Simulation summary

We ran r2SCAN on MnCo5 [P-62m] and found that its conventional cell volume (6 atoms) is 67.50 Å³.
We ran r2SCAN+D4 on HTeO2Cl [P212121] and found that its conventional cell volume (20 atoms) is 318.4 Å³.
We ran PBEsol on MgAg2SnS4 [P-42m] and found that its conventional cell volume is 185.7 Å³, its number of formula units Z is 1 and its volume per atom is 23.21 Å³.
When Pb₂SnSe₃ [P3̄m1] is calculated with r2SCAN, the conventional cell volume (6 atoms) is 172.6 Å³.
We ran r2SCAN+U+rVV10 on Sr₂CoSbO₆ [C2/m] and found that its conventional cell volume is 245.2 Å³, its number of formula units Z is 2 and its volume per atom is 12.26 Å³.
We ran PET-MAD-S 1.6+D3(BJ) (machine-learned potential) on ScBr2I [C2/m] and found that its conventional cell volume is 530.3 Å³ and its number of atoms in the cell is 16.
We ran PET-OMat-S (machine-learned potential) on NaInS₂ [R3̄m] and found that its conventional cell volume (hexagonal axes, 12 atoms) is 259.3 Å³.
When Tl₂BiSb [Fm3̄m] is calculated with r2SCAN, the conventional cell volume (16 atoms) is 479.2 Å³.
When Ga₂CrS₄ [C2/m] is calculated with r2SCAN+rVV10, the conventional cell volume is 281.5 Å³ and the number of atoms in the cell is 14.
When Fe₄AsP₃Te₄ [P1] is calculated with MACE-MPA-0 (machine-learned potential), the conventional cell volume is 199.9 Å³, the number of atoms in the cell is 12 and the volume per atom is 16.65 Å³.
We ran SevenNet-0 (machine-learned potential) on NaYBi [I4/mmm] and found that its conventional cell volume is 403.4 Å³, its number of formula units Z is 4 and its volume per atom is 33.62 Å³.
We ran r2SCAN on ScPt₂Ga [P6₃/mmc] and found that its conventional cell volume (Z = 2) is 136.5 Å³ and its volume per atom is 17.06 Å³.
We ran PBEsol on Ti₄GeC₂Bi [P6̄m2] and found that its conventional cell volume (8 atoms) is 114.3 Å³.
We ran optB88-vdW on La2OS2 [P4/nmm] and found that its conventional cell volume is 241.3 Å³ and its number of atoms in the cell is 10.
When K4Mg4Sb3P [I4mm] is calculated with PBEsol, the conventional cell volume is 714.8 Å³, the number of formula units Z is 2 and the volume per atom is 29.78 Å³.
We ran LDA on PbSi₇C₈ [R3m] and found that its conventional cell volume (hexagonal axes) is 526.5 Å³, its number of formula units Z is 3 and its volume per atom is 10.97 Å³.